Within r2SCAN + spin-orbit coupling, free holes in RbAlF₄ (space group P4/mbm, #127) (remark: The holes are so heavy that they may hop rather than move in bands, which the calculation assumes) is found to have an absolute Seebeck coefficient S(T = 300 K) at doping level N = 1e+18 cm⁻³ of 796 uV/K, an absolute Seebeck coefficient S(T = 300 K) at doping level N = 1e+19 cm⁻³ of 598 uV/K, an absolute Seebeck coefficient S(T = 300 K) at doping level N = 1e+20 cm⁻³ of 401 uV/K and an absolute Seebeck coefficient S(T = 300 K) at doping level N = 1e+21 cm⁻³ of 212 uV/K.
Within r2SCAN+rVV10, Fm-3m TaN(100) on Fm-3m SrSe(100) (remark: this method failed a lab check: work of separation) is found to have an interface separation energy of 0.741 J/m².
Within r²SCAN, TlGaSiF₆ (space group P3m1, #156) is found to have a formation energy relative to the convex hull of 61 meV atom⁻¹, a cohesion energy of 4.40 eV per atom, a mass per unit volume of 4.99 g/cc and a spin-orbit-corrected formation energy per atom of -2.720 eV per atom.
Within r2SCAN+rVV10 with HSE06 band edges, a Cl_S center in orthorhombic SiS₂ (Δμ at the growth limit of lowest defect ΔH_f) is found to have a defect formation enthalpy with the Fermi energy at midgap of 1.77 eV.
Within r²SCAN, Sr₂Mg₆Zn (space group C2/m, #12) is found to have a magnitude of the Zn quadrupole coupling constant of 7.32 MHz and a Zn NQR frequency ν_NQR (highest line) of 2.19 MHz.
the BaCdOS (112̄0) surface (space group P6₃mc, #186) (4.2 Å thick) was studied in r²SCAN, where its surface electron affinity (EA) equals 1.9 eV.
Ba₂Pd₂Sn (space group Immm, #71) was studied in HSE06, where its computed E_g equals 0.0 eV.
Within r²SCAN, LaPd₂Sn (space group P6₃/mmc, #194) is found to have a La 5d contribution to N(E_F) in states per eV per La atom of 0.65, a La 4f contribution to N(E_F) in states per eV per La atom of 0.082, a Pd 4d contribution to N(E_F) in states per eV per Pd atom of 0.27, a Sn 5s contribution to N(E_F) in states per eV per Sn atom of 0.026 and a Sn 5p contribution to N(E_F) in states per eV per Sn atom of 0.82.
Rb₂NaInP₂ (space group Ibam, #72) was studied in r2SCAN+rVV10, where its formation energy relative to the convex hull equals 0.0 meV atom⁻¹, its cohesion energy equals 2.67 eV per atom and its mass per unit volume equals 3.58 g/cc.
Within r2SCAN+rVV10, C6H4BaN2O5 (space group P-1) is found to have a Pugh ratio (K/G) of 2.82, a longitudinal sound velocity v_L of 3.92 km s⁻¹, a transverse elastic wave velocity v_t of 1.92 km s⁻¹, an average speed of sound of 2.16 km s⁻¹, a θ_Debye of 286 K and a κ_L,min of 0.86 W/mK.
scandium monogermanide on a SiGe(100) substrate was studied in r²SCAN, where its γ_int equals 0.896 J/m².
Within GGA-PBEsol, SrCu₃ (space group R3̄m, #166) is found to have an E_f of 0.0 eV per atom.